cubic Cs2RuCl6 in Fm-3m by r²SCAN + SOC → anisotropy constant K 0.19 MJ/m³, E_MCA 0.30 meV per magnetic atom